DFT results

| formula | method | remark | result |
|---|---|---|---|
| Na(110) on B-terminated W₂B(001) | r²SCAN+rVV10 | - | ideal work of separation (W_sep) 1.48 J/m²; work of adhesion (capped at twice the metal surface energy) 0.53 J/m²; contact angle (CA) 0 degrees; interface distance d_int 2.08 Å |
| P3121 Se(10-10) on F-43m GaAs(110) | r²SCAN+rVV10 | - | separation work 0.440 J/m²; minimum interfacial distance 2.40 Å; dipole potential step across the interface -0.0819 eV |
| hexagonal Nd(0001)/tetragonal Cu₂ZnGeS₄(110) stack | r²SCAN+rVV10 | this method failed a lab check: work of separation | separation work 3.01 J/m² |
| hexagonal YB₂(112̄0)/tetragonal BiOF(001) stack | r²SCAN+rVV10 | this method failed a lab check: work of separation | separation work 1.22 J/m² |
| Rh(001) on CaTiO3(100) (orthorhombic perovskite structure) | r²SCAN+rVV10 | this method failed a lab check: a work of adhesion's change between two substrates | ideal work of separation (W_sep) 1.43 J/m²; work of adhesion (capped at twice the metal surface energy) 1.43 J/m²; contact angle (CA) 122 degrees |
| cubic Li₂Se(110)/zinc-blende ZnTe(110) stack | r²SCAN+rVV10 | - | separation work 0.842 J/m²; minimum interfacial distance 2.52 Å; dipole potential step across the interface -1.06 eV |
| P63/mmc Zn(0001) on P-31m SrSb2O6(11-20) | r²SCAN+rVV10 | this method failed a lab check: work of separation | separation work 1.33 J/m² |
| F-43m SiGe(110) on F-43m AlP(110) | r²SCAN+rVV10 | - | separation work 2.57 J/m²; minimum distance across the interface 2.29 Å |
| orthorhombic MoO₃(100)/orthorhombic La₂TiO₅(001) stack | r²SCAN+rVV10 | - | separation work 0.417 J/m²; minimum interfacial distance 2.46 Å; dipole potential step across the interface 1.41 eV |
| I4/mmm MoSi2(101) on 6H SiC(10-10) | r²SCAN+rVV10 | this method failed a lab check: work of separation | separation work 3.17 J/m² |
| hexagonal SrTa₄O₁₁(112̄0)/tetragonal PtS(100) stack | r²SCAN+rVV10 | - | separation work 1.22 J/m²; minimum interfacial distance 1.97 Å; dipole potential step across the interface -0.485 eV |
| I41/amd YSi2(001) on P-4m2 Ga2AsP(001) [zincblende (100)] | r²SCAN+rVV10 | this method failed a lab check: work of separation | separation work 1.64 J/m² |